formula & space group & system & functional & remark & result \\
\hline
Hf3NiRh2Ga3 & P-62m & - & r2SCAN & - & nearest neighbours (Ni–Ga) 2.48 Å; nearest neighbours (Rh–Ga) 2.69 Å; nearest neighbours (Hf–Rh) 2.75 Å \\
PbIn₂O₄ & Fd3̄m & - & MACE-MPA-0+D3(BJ) (machine-learned potential) & - & formation energy -1.6 eV/atom \\
Al2SbAs & P-4m2 & As vacancy, in the growth that favours it most & r2SCAN+rVV10 with HSE06 band edges & further charges may be stable & formation energy with Fermi level at valence band top (charge +2) 2.97 eV; formation energy with Fermi level at valence band top (charge +1) 2.34 eV; formation energy with Fermi level at valence band top (charge 0) 3.04 eV; formation energy with Fermi level at valence band top (charge -1) 3.56 eV; formation energy with Fermi level at valence band top (charge -2) 5.11 eV \\
NaTlSr₂Br₆ & R3 & - & r2SCAN+rVV10 & - & energy above hull 68 meV/atom; cohesive energy 3.58 eV/atom; density 4.09 g/cm³; formation energy with spin-orbit coupling -1.930 eV/atom \\
Sc₆SbSe₂S₃ & C2/m & - & r2SCAN & - & calculated band gap 0.0 eV \\
Y₂Ni₃AgSn₄ & P4̄m2 & - & r2SCAN & - & interband ε2 (3 eV) 12; interband ε2 (5 eV) 8.6 \\
Ni₅RuPt₆ & Immm & - & r2SCAN & - & net magnetic moment 0.7 μB/atom \\
Rh₅IrPt₄ & P4/mmm & - & r2SCAN & - & bulk modulus 274 GPa \\